## triclinic Ca2C2I (No. 2)
r²SCAN results
spectral width of the indefinite-permittivity range: 0.59 eV
mean ε2 over 800–2500 nm (interband only, no Drude term): 5.4